Computed values

compound & space group & measured & functional & bulk modulus [GPa] \\
\hline
In$_{2}$GaP$_{3}$ & I$\bar{4}$m2 & - & PBEsol & 72 \\
W$_{2}$BSi & P$\bar{6}$m2 & - & r2SCAN & 267 \\
Ta$_{2}$WCu & P4/mmm & - & r2SCAN & 220 \\
PbCu$_{2}$O$_{4}$ & I4$_{1}$/a & - & r2SCAN & 153 \\
RbYS$_{2}$ & R$\bar{3}$m & - & PET-OMAD-S (machine-learned potential) & 44 \\
NiPd$_{2}$Bi$_{2}$ & P$\bar{6}$m2 & - & r2SCAN & 112 \\
Rh & - & bulk modulus 282 GPa (fcc) & PBEsol & 296 \\
YPd$_{2}$In & Fm$\bar{3}$m & - & r2SCAN & 114 \\
GdAl$_{4}$C$_{4}$ & P$\bar{3}$m1 & - & r2SCAN & 159 \\
Ti$_{7}$B$_{10}$C$_{2}$ & P$\bar{6}$m2 & - & PBE & 250 \\
B2 TiRu & Pm-3m & - & PBEsol & 235 \\
Heusler LiRhGa$_{2}$ & - & - & PBEsol & 124 \\
Y$_{2}$MgB$_{6}$ & R$\bar{3}$m & - & PBEsol & 163 \\
TiTaWAl$_{5}$ & P4/mmm & - & PBEsol & 141 \\
LiAg2AuTe2 & I4122 & - & r2SCAN+rVV10 & 42 \\
MgAlSi & P4/nmm & - & PET-OMAD-S (machine-learned potential) & 60 \\